* 4H-SiC (P63mc), C on Si's site next to interstitial N: r²SCAN (remark: C_Si–N_i(-1) can rearrange into a lower defect; C_Si–N_i can rearrange into a lower defect; N_i can rearrange into a lower defect) binding energy (positive if they attract) (C_Si(0) + N_i(-1) → C_Si–N_i(-1)) 1.78 eV
* monoclinic zirconium dioxide (P2_1/c), oxygen divacancy (v_O–v_O): PBE0 binding energy (positive if they attract) (v_O(-1) + v_O(-1) → v_O–v_O(-2)) 0.23 eV